crystal	space group	system	method	remark	result
Li$_{2}$SrNpCl$_{8}$	P2/m	-	r²SCAN+rVV10	-	electron effective mass along the b axis 14 m0; electron effective mass at 7° from [10$\bar{1}$] 17 m0
h-boron nitride	P6$_{3}$/mmc	As dopant on a N site	r²SCAN+rVV10 with HSE06 band edges	further charges may be stable	number of singly occupied orbitals in the +1 charge state 1; number of singly occupied orbitals in the 0 charge state 0.00; number of singly occupied orbitals in the -1 charge state 1
SrTiOsO$_{6}$	C2	-	DFT (r2SCAN)	-	magnetization M 0.00 μB/atom
Nb$_{2}$WPd	Cmmm	-	DFT (r2SCAN)	-	average Bader volume per Nb atom 14.9 Å3; average Bader volume per W atom 18.4 Å3; average Bader volume per Pd atom 17.7 Å3